Calculated properties

We ran Boltzmann equation in r2SCAN on Cu2GeTe2S (Cmc21, orthorhombic) (remark: without scattering by electrons) and found that its κph anisotropy (most conductive over least conductive direction) at T = 300 K in r2SCAN is 1.16, its lattice thermal conductivity along the least conductive direction at 300 K (r2SCAN) is 3.55 W/m·K and its Tr(κL)/3 at 300 K from DFT (r2SCAN) and the Boltzmann transport equation is 3.87 W/m·K.